Computed values

CuPt-ordered In₂AsSb
functional: RPBE
cell volume V (hexagonal axes): 410.6 Å³
number of atoms in the cell: 12

BiP [C2/m]
functional: r2SCAN+rVV10
unit cell volume (8 atoms): 216.7 Å³
volume per atom: 27.09 Å³

Mg₄RbSb₃ [P4/mmm]
functional: MS2
unit cell volume (8 atoms): 249.3 Å³

D022 Al₃V
functional: MACE-MPA-0 (machine-learned potential)
unit cell volume (8 atoms): 113.8 Å³

C₃Si₃N₈ [P6̄]
functional: WC
unit-cell volume: 114.9 Å³
number of formula units Z: 1

Hf₂C [R3̄m]
functional: PET-OMat-S (machine-learned potential)
volume of the conventional unit cell (hexagonal axes, Z = 3): 148.3 Å³

ScSH [P6̄m2]
functional: PET-OMAD-S (machine-learned potential)
unit cell volume (3 atoms): 36.05 Å³

TiTaNbAl9 [Cm]
functional: DFT-LDA
conventional cell volume (Z = 2): 367.1 Å³

Ti₂Zn₃O₇ [Cmc2₁]
functional: DFT (r2SCAN)
cell volume V (Z = 4): 488.6 Å³
volume per atom: 10.18 Å³

Sr2ZnGe2O7 [P-421m]
functional: DFT (r2SCAN)
cell volume V: 354.2 Å³
number of formula units Z: 2

Ti₄CO [I4₁md]
functional: DFT (r2SCAN)
unit cell volume: 302.4 Å³
number of atoms in the cell: 24

TiY₂O₅ [Cmc2₁]
functional: DFT (r2SCAN)
conventional cell volume: 465.9 Å³
number of atoms in the cell: 32